DFT-PBE gives InAl$_2$GaO$_6$ (#8) a unit-cell volume of 226.1 Å³, a number of atoms in the cell of 20 and a volume per atom of 11.31 Å³.

PET-OMat-S (machine-learned potential) gives Ta$_5$Pt (#65) a unit-cell volume (12 atoms) of 212.0 Å³.

r²SCAN+rVV10 gives ZrGaSe (P4/nmm) a cell volume (6 atoms) of 115.3 Å³.

mBEEF predicts that Cs3TaTe2Po2 (Fmm2) has a cell volume (Z = 4) of 1686 Å³.

MACE-MPA-0 (machine-learned potential) predicts that LaY2N3 (P-3m1) has a unit cell volume (6 atoms) of 96.17 Å³.

DFT-PBE predicts that Th$_2$Se (#194) has a volume of the unit cell (6 atoms) of 184.6 Å³ and a volume per atom of 30.77 Å³.

vdW-DF-cx gives Fe$_5$B$_2$ (#15) a cell volume V of 262.1 Å³ and a number of atoms in the cell of 28.

DFT-r2SCAN gives LaRhB (#55) a conventional cell volume of 214.7 Å³ and a number of atoms in the cell of 12.

rigid-ion Morse (force field) gives α-quartz germania a cell volume V (Z = 3) of 149.6 Å³.

r²SCAN+rVV10 gives AgIn$_3$As$_2$S$_2$ (#115) a unit cell volume (8 atoms) of 209.2 Å³.

vdW-DF2 gives Rb2K2OBr2 (I4/mmm) a unit cell volume of 486.6 Å³ and a number of atoms in the cell of 14.

DFT-PBEsol gives Fe$_4$Co$_3$Pt (#139) a cell volume V of 186.1 Å³, a number of formula units Z of 2 and a volume per atom of 11.63 Å³.